DFT results

Crystal & Space group & Case & Functional & Remark & Electron work function [eV] \\
\hline
CaNi4Sn2 & I4/mcm & (101) surface, 10.9 Å film & r²SCAN+rVV10+SOC & - & 4.03 \\
Nd2Zn6Ge3 & P-62m & (0001) surface, ending in Zn3Ge3 over Nd2Zn3 & r2SCAN meta-GGA & - & 4.94 \\
ZrWMoN2 & Cc & (010) surface, 5.2 Å film & r²SCAN+SOC & - & 3.35 \\
Nb5VW4 & P4/mmm & (101) surface, 9.4 Å film & vdW-DF3-opt1 & - & 4.07 \\
orthorhombic Sr-Zn-In compound Sr$_3$Zn$_3$In(010) slab & Cmcm & outermost layer 2 Sr, subsurface Zn & r2SCAN meta-GGA & - & 2.16 \\
monoclinic Pt-Cu-Zn compound PtCu$_3$Zn(100) slab & C2/m & 8.2 Å film & r2SCAN meta-GGA & - & 4.33 \\
monoclinic Mn-Pd compound Mn$_3$Pd$_7$(20$\bar{1}$) slab & C2/m & - & r²SCAN+rVV10 & - & 4.65 \\
hexagonal ordered Ta$_{0.5}$Nb$_{0.5}$C(10$\bar{1}$2) slab & P6$_3$/mmc & - & r2SCAN meta-GGA & - & 4.67 \\
orthorhombic ordered Sn$_{0.5}$Ge$_{0.5}$S$_{0.5}$Se$_{0.5}$(100) slab & Pmmn & 9.9 Å film & DFT-LDA & - & 4.44 \\
Ni2CuAl4 & Amm2 & (010) surface, 5.5 Å film & r²SCAN+rVV10 & doubtful: the cells may differ in a second way, such as a distortion that only some of them made, so their differences needn't come from the stated change & 4.24 \\
tetragonal Ta-Ir-Zn compound TaIrZn$_2$(100) slab & I$\bar{4}$m2 & 10.4 Å film & r²SCAN+D3(BJ)+SOC & - & 4.79 \\
cubic Pr-Ni-Cd compound PrNi$_4$Cd(111) slab & F$\bar{4}$3m & outermost layer Ni, subsurface Pr & r2SCAN meta-GGA & - & 3.43 \\
hexagonal Mn-Be compound MnBe$_2$(10$\bar{1}$1) slab & P6$_3$/mmc & outermost layer a half layer of Mn, subsurface 2 Be & r2SCAN meta-GGA & - & 4.50 \\
BaPdPtTlIn & P4/nmm & (112) surface & r2SCAN meta-GGA & - & 3.49 \\
Ta2Co & I4/mcm & (100) surface, 9.1 Å film & HSE06 hybrid DFT & - & 3.64 \\
ErPtSb & F-43m & (311) surface, ending in half a plane of Er over Pt & r2SCAN meta-GGA & - & 3.61 \\
tetragonal strontium nickel indium antimonide (Sr$_2$Ni$_4$InSb$_3$) & P$\bar{4}$m2 & (001) surface plane, outermost layer Ni, subsurface InSb & r2SCAN meta-GGA & - & 4.23 \\
monoclinic SnGe$_2$Te$_6$(110) slab & C2/c & 8.7 Å film & vdW-DF & - & 5.18 \\
tetragonal Y-Ag-Ga-Al compound YAg$_2$GaAl(100) slab & P4/nmm & 8.3 Å film & EV93 & - & 3.61 \\
orthorhombic manganese mononitride(101) slab & Pmmn & outermost layer 3 Mn, subsurface 2 N & r2SCAN meta-GGA & - & 4.04 \\
orthorhombic Ca-La-Zn compound Ca$_2$LaZn(001) slab & Cmcm & - & r²SCAN+rVV10 & - & 2.98 \\
tetragonal Y-Mg-Al compound Y$_5$Mg$_4$Al(001) slab & P4/mmm & outermost layer Mg, subsurface Y, Mg, Y, Mg, Y and Al & r2SCAN meta-GGA & - & 3.46 \\
orthorhombic yttrium cobalt rhodium silicide (YCo$_2$RhSi$_2$) & Imma & (110) surface plane, outermost layer Co, subsurface Y & r2SCAN meta-GGA & - & 3.44 \\
TlBa3Cu8Te2Se6 & P4/mmm & (111) surface & r2SCAN meta-GGA & - & 4.71 \\